{"compound": "tetragonal Pd2AgTl", "space_group": "P4/mmm, No. 123", "method": "r²SCAN", "resistivity times mean free path along worst axis [×10⁻¹⁶ Ω m²]": 33.4}
{"compound": "orthorhombic Sc2ZrZn5", "space_group": "Amm2, No. 38", "method": "r²SCAN", "resistivity times mean free path along worst axis [×10⁻¹⁶ Ω m²]": 26.3}
{"compound": "tetragonal LaCo2GeP", "space_group": "I4mm, No. 107", "method": "r²SCAN", "resistivity times mean free path along worst axis [×10⁻¹⁶ Ω m²]": 17.8, "spin polarisation of current [%]": 33}
{"compound": "hexagonal CaSc3", "space_group": "P-6m2, No. 187", "method": "r²SCAN", "resistivity times mean free path along worst axis [×10⁻¹⁶ Ω m²]": 133}